Computed values

We ran DFT (r2SCAN) on an Er$_5$Ga$_3$/InGaP$_2$(001) stack and found that its interface energy is -2.15 J/m².
When a molybdenum disilicide/InGaP$_2$(110) stack is calculated with DFT (r2SCAN), the interface energy is 1.71 J/m².